formula	space group	method	real dielectric function ε_1(633 nm)	imaginary relative permittivity (2nk) at 633 nm
RhBiS2	P3m1	r2SCAN+rVV10	2.6	16
PdGe4	Ccce	r2SCAN	-6.2	36